Formula, Symmetry, Method, Result
rhombohedral BiBO₃, No. 160, r2SCAN, cell volume V (hexagonal axes) 185.5 Å³; number of atoms in the cell 15; volume per atom 12.37 Å³
tetragonal Sc₂HgH₂, No. 139, PBEsol, conventional cell volume (10 atoms) 133.8 Å³
rhombohedral CaCu₂S₂, No. 160, HSE06, conventional cell volume (hexagonal axes) 324.0 Å³; number of formula units Z 3
InSeS, P21/c, PBEsol, volume of the unit cell (Z = 4) 305.4 Å³
cubic SrPt₄Sn, No. 216, r2SCAN, volume of the unit cell 456.5 Å³; number of atoms in the cell 24
tetragonal NbRu₅Si₄, No. 123, HSE06, unit cell volume (10 atoms) 128.2 Å³; volume per atom 12.82 Å³
rhombohedral CoMn₃Mo₂N₆, No. 160, r2SCAN, "conventional cell volume (hexagonal axes, 36 atoms) 346.3 Å³"
orthorhombic KNaS, No. 62, r2SCAN, cell volume V 299.4 Å³; number of atoms in the cell 12; volume per atom 24.95 Å³
monoclinic Sr₄MgZnSb₃As, No. 8, r2SCAN, unit cell volume (20 atoms) 641.2 Å³
CsBaInSe3, Cmcm, PBE, unit-cell volume 973.4 Å³; number of formula units Z 4; volume per atom 40.56 Å³
trigonal Na₂TiF₆, No. 150, r²SCAN+rVV10, volume of the unit cell 360.7 Å³; number of formula units Z 3
Hg2ZnSSe2, Imm2, PBEsol, volume of the conventional unit cell 302.9 Å³; number of atoms in the cell 12
orthorhombic Rb₃ScOF₄, No. 71, r2SCAN, unit cell volume 334.4 Å³; number of formula units Z 2
orthorhombic K₂CrSiO₅, No. 59, PBE+U, unit cell volume 256.3 Å³; number of formula units Z 2; volume per atom 14.24 Å³
CsCl-type AgLi, Pm-3m, AM05, volume of the conventional unit cell 30.23 Å³; number of formula units Z 1; volume per atom 15.11 Å³
tetragonal Sr₂H₂BrI, No. 99, HSE06, cell volume (6 atoms) 147.9 Å³